DFT results

SmPd5As [P4/mmm]
functional: DFT-r2SCAN
unit-cell volume (7 atoms): 120.5 Å³

Cs2MoBr5I [I4mm]
functional: DFT-r2SCAN
volume of the conventional unit cell (Z = 2): 672.4 Å³

antiperovskite Sc3InN [Pm-3m]
functional: DFT-PBE
unit cell volume: 89.30 Å³
number of atoms in the cell: 5

Na3PO4 [R3c]
functional: DFT-r2SCAN
conventional cell volume (hexagonal axes, 48 atoms): 602.4 Å³

marcasite-type MnSb2
functional: DFT-PBE
volume of the conventional unit cell: 133.2 Å³
number of atoms in the cell: 6
volume per atom: 22.20 Å³

Th2Sb3Se [P4mm]
functional: r2SCAN+rVV10
unit-cell volume: 169.0 Å³
number of formula units Z: 1

Er4Ni2B5 [Pmm2]
functional: DFT-PBE
unit cell volume (11 atoms): 171.6 Å³
volume per atom: 15.60 Å³

Ru4Pt3 [Pnma]
functional: DFT-r2SCAN
unit cell volume (Z = 4): 399.6 Å³

MgMo3S4 [P1]
functional: DFT-r2SCAN
unit cell volume (Z = 2): 289.0 Å³
volume per atom: 18.06 Å³

YLuTa2O8 [P2]
functional: DFT-PBE
unit cell volume (12 atoms): 149.7 Å³

Cd3HgBeSTe4 [Pm]
functional: DFT-r2SCAN
unit cell volume (20 atoms): 613.6 Å³

Be2ZnCdS4 [Pm]
functional: DFT-r2SCAN
cell volume V: 143.9 Å³
number of atoms in the cell: 8
volume per atom: 17.99 Å³